Within r2SCAN meta-GGA, diffusion of interstitial Ti in 4H-silicon carbide (space group P63mc) (+2 charge state, unpaired electrons: 2) is found to have an energy barrier for migration within the (0 0 1) plane of 3.00 eV and a 3D migration energy E_m (upper bound) of 3.82 eV.
YAlO2S (space group P4mm) was studied in DFT (PBEsol), where its mean atomic volume equals 14.4 Å3/atom.